Formula	Space group	Case	Theory	Remark	Result
C16H26Cl2CoN2O2	P-1	-	HSE06	-	calculated least direct gap 4.43 eV
marcasite-type RuTe2	Pnnm	-	r2SCAN	-	rms displacement along one axis at 0 K (Ru) 0.031 Å; rms displacement along one axis at 0 K (Te) 0.031 Å
tetragonal zirconia(100) with a hexagonal titanium(0001) overlayer, fit 4	-	-	r2SCAN+rVV10 with HSE06 band edges	this method failed a lab check: a barrier's change between two metals on one substrate	electron barrier 0.379 eV; hole barrier 5.31 eV
BaYS2F	P4/mmm	-	r2SCAN+rVV10	without LO-TO splitting	highest zone-center phonon frequency 464 cm⁻¹
Cu3S2	R32, No. 155	on the lattice of Pd3S2	PBEsol	-	lowest optical phonon at the zone centre (negative if imaginary) 82.79 cm⁻¹
tetragonal BaO2	I4/mmm	-	GW (G0W0@r2SCAN)	-	calculated band gap 4.1 eV
TiSeI	P21/c	no spin	r2SCAN+rVV10	-	formation energy -1.1 eV per atom
La4Rh3Pd	Pmm2, No. 25	-	r2SCAN	metallic, and in good metals electrons carry most of the heat	bulk over shear modulus 4.29; longitudinal sound speed 3.52 km/s; transverse sound speed 1.48 km/s; mean sound speed 1.68 km/s; Debye temperature 173 K; minimum lattice thermal conductivity 0.43 W/(m K)
LaAu2Si2	I4/mmm, No. 139	-	r2SCAN	without LO-TO splitting	highest zone-center phonon frequency 406 cm⁻¹
Ir4Zn5	I4/mmm, No. 139	-	r2SCAN	-	plasma frequency 5.14 eV; rms Fermi velocity 5.15 ×10⁵ m/s; resistivity times mean free path 10.3 ×10⁻¹⁶ Ω m²; lowest plasma frequency 4.98 eV; highest plasma frequency 5.44 eV; resistivity times mean free path along best axis 9.62 ×10⁻¹⁶ Ω m²
C18H16N2O4	P-1, No. 2	-3% biaxial strain in the (100) plane	r2SCAN	doubtful	mean electron effective mass 2.03 electron masses
BeC4O4·4H2O	Cmcm	-	HSE06	-	calculated least direct gap 4.67 eV; calculated band gap with spin-orbit coupling 4.61 eV